Computed values

Formula & Symmetry & System & Theory & Result \\
\hline
Ga$_6$AsP$_5$ & C222 & ε_[010] = -1.6%, uniaxial & GFN1-xTB (tight binding) & energy relative to the unstrained cell 1.238 meV/atom; uniaxial stress, positive in tension -1.076 GPa \\
Ru$_5$Zr$_2$B$_2$Sb & P4/mbm & 121Sb Mössbauer spectroscopy & r2SCAN & isomer shift against InSb (Sb) 3.67 mm/s; quadrupole coupling (Sb) -6.77 mm/s; field gradient Vzz (Sb) 15.4 ×10²¹ V/m²; field gradient's asymmetry (Sb) 0.00 \\